First-principles data

When trigonal Ga2Fe2S5 in P-3m1 is calculated with PBEsol+SOC (remark: not the ground state), the net magnetic moment is 7.40 μB/formula unit.
We ran r2SCAN on BeSnGeO4 in Cm and found that its magnetic moment is 0.00 μB/formula unit.